compound & space group & system & functional & remark & result \\
\hline
fluorite-type PtSn$_{2}$ & - & (110) plane strained biaxially by +1.2% & PET-OMAD-S (machine-learned potential) & - & lowest zone-center optical phonon frequency (negative if imaginary) 118.7 cm⁻¹ \\
LaFe2In & Pmma & - & DFT (r2SCAN) & - & Drude plasma frequency 3.14 eV; √⟨v_F²⟩ 3.17 ×10⁵ m/s; ρ$_{0λ}$ product 18.7 ×10⁻¹⁶ Ω m²; minimum plasma energy ħω_p 2.75 eV; maximum plasma frequency 3.37 eV; ρλ along the most favorable axis 16.3 ×10⁻¹⁶ Ω m² \\
Ti$_{4}$TaMn & C2/m & - & DFT (r2SCAN) & - & bulk modulus 151 GPa \\
Nb$_{3}$CoMo$_{4}$ & P4/mmm & - & HISS & - & density of states within about 0.2 eV of the Fermi energy 0.432 states/eV per atom; spin polarization near the Fermi level 7.08 %; largest single-site spin moment (m$_{max}$) 2.085 Bohr magnetons \\
AcH$_{2}$Br & P$\bar{3}$m1 & - & r²SCAN+rVV10 & - & Ac-site V$_{zz}$ 12.6 ×10²¹ V/m²; EFG asymmetry parameter η at the Ac site 0.00; Br-site V$_{zz}$ 0.25 ×10²¹ V/m²; EFG asymmetry parameter η at the Br site 0.00; unsigned quadrupole coupling constant (QCC) of Br 1.86 MHz; highest nuclear quadrupole resonance frequency of bromine 0.929 MHz \\
BaNiO2 & Cmcm & (100) surface, 11.3 Å film & DFT (PBEsol) & - & conduction band minimum below the vacuum level 2.88 eV \\
Li$_{5}$AsS$_{4}$Br$_{2}$ & Amm2 & - & DFT (r2SCAN) & - & unsigned quadrupole coupling constant (QCC) of Br 38.0 MHz; highest nuclear quadrupole resonance frequency of bromine 20.7 MHz \\
Sr$_{5}$Ca$_{7}$ & Pmm2 & - & DFT (r2SCAN) & metallic, and in good metals electrons carry most of the heat & Pugh's ratio B/G 2.15; longitudinal acoustic velocity 3.39 km s⁻¹; transverse elastic wave velocity v$_{t}$ 1.82 km s⁻¹; mean sound speed 2.03 km s⁻¹; Debye temperature 166 K; amorphous limit of the lattice thermal conductivity 0.29 W/(m·K) \\